We ran r2SCAN+U on YVF7 (P21/c) and found that its average frequency weighted by the Y partial VDOS is 194 cm-1, its average frequency weighted by the V partial VDOS is 378 cm-1 and its average frequency weighted by the F partial VDOS is 298 cm-1.
When a S-on-Se substitution (SSe) (site 1 of 4) in HfSn3Se8 (P-1, no. 2) (1-in-16 replacement) is calculated with r2SCAN+D3(BJ) (remark: doubtful: it includes the strain energy of another functional's geometry), the energy of substitution is -0.39 eV.
We ran r2SCAN meta-GGA on YSc2Sb (Cmcm) and found that its mean-field transition temperature TMF is 285 K and its TCW is 115 K.
We ran r2SCAN meta-GGA on Ba2ZnSc(BO3)3 (P-1, no. 2) and found that its electron effective mass at 5° from the a axis is 0.58 m_0, its electron effective mass at 18° from the b axis is 0.68 m_0 and its electron effective mass at 6° from c* is 1.0 m_0.
We ran r2SCAN+rVV10 on BaEuMgSb2 (Cmc21) and found that its magnitude of the Eu quadrupole coupling constant is 144 MHz, its frequency of the uppermost Eu NQR line is 43.2 MHz, its electric field gradient Vzz at Mg is 0.82 ×10²¹ V/m², its Mg quadrupolar asymmetry parameter ηQ is 0.95, its magnitude of the Mg quadrupole coupling constant is 3.96 MHz and its frequency of the uppermost Mg NQR line is 1.06 MHz.
When Y5CuPb3 (P63/mcm, no. 193) is calculated with r2SCAN meta-GGA, the partial DOS of Y 4d states at EF per eV and Y atom is 1.00, the partial DOS of Cu 3d states at EF per eV and Cu atom is 0.082, the partial DOS of Pb 6s states at EF per eV and Pb atom is 0.012 and the partial DOS of Pb 6p states at EF per eV and Pb atom is 0.12.
We ran r2SCAN+U on KNa4FeO4 (Pbca, no. 61) and found that its net spin moment is 0.00 μB/atom.
When Ti35Sn (P-6m2, no. 187) is calculated with r2SCAN meta-GGA, the E_form is -0.01 eV atom⁻¹.